Calculated properties

[phonons at Γ and the response to a field (r2SCAN+rVV10)] CdAlAsSe in R3m, temperature: 300, bands: hse06, carriers: electrons, doping: 19: static permittivity entered in the AMSET transport calculation = 10.2, effective polar optical phonon energy = 30 meV
[r2SCAN+rVV10] C16H18N2O9 in P1: convex hull distance ΔE_hull = 142 meV per atom, cohesive energy = 4.98 eV/atom, theoretical density = 1.60 g cm⁻³